Computed values

Ni2Sn5 [I4/mmm, tetragonal] by r2SCAN => cell volume V 598.6 Å³, number of formula units Z 4
InAu3O2 [Cmme, orthorhombic] by LDA (remark: doubtful: it relaxed to a cell whose proportions differ from the given one's by over 8%) => cell volume V 427.9 Å³, number of atoms in the cell 24
monoclinic ZnMoO4 by r2SCAN+rVV10 => cell volume V (12 atoms) 129.2 Å³
PGaO2S [P4mm] by r2SCAN+rVV10 => cell volume V (Z = 1) 67.44 Å³
InTiS2 [C2/m] by r2SCAN => cell volume V 166.0 Å³, number of atoms in the cell 8, volume per atom 20.75 Å³
RuRhAl2 [Fm-3m, cubic] by MACE-MPA-0 (machine-learned potential) => cell volume V 216.1 Å³, number of formula units Z 4
FrIF [R-3m] by r2SCAN+rVV10 => cell volume V (hexagonal axes) 747.5 Å³, number of atoms in the cell 18
Bi2Si2O7 [Fd-3m] by HSE06 => cell volume V (Z = 8) 953.9 Å³, volume per atom 10.84 Å³
Ti2CuIn [I4/mmm] by r2SCAN+rVV10 => cell volume V 263.2 Å³, number of formula units Z 4, volume per atom 16.45 Å³
Sr3PtTi2O9 [P-3c1, trigonal] by r2SCAN => cell volume V (Z = 2) 360.9 Å³
LaLuO3 [P3m1, trigonal] by WC => cell volume V 71.63 Å³, number of atoms in the cell 5
RuFe3Si4 [R3] by LDA => cell volume V (hexagonal axes, 24 atoms) 267.2 Å³, volume per atom 11.13 Å³
ScAlN2 [R-3m, rhombohedral] by r2SCAN => cell volume V (hexagonal axes) 118.2 Å³, number of atoms in the cell 12
SnGeSi4 [Cm, monoclinic] by PBEsol => cell volume V (Z = 4) 585.8 Å³
BaPdNiGa [R3m] by LDA => cell volume V (hexagonal axes) 252.8 Å³, number of formula units Z 3
Sr2FeNiO6 [P4/mmm, tetragonal] by MACE-MPA-0 (machine-learned potential) => cell volume V (Z = 1) 119.6 Å³